Calculated properties

Calculations on V₄Ta₃Hf in P4/mmm with TPSS (remark: doubtful: it includes the strain energy of another functional's geometry) yield an E_f of 0.08 eV atom⁻¹.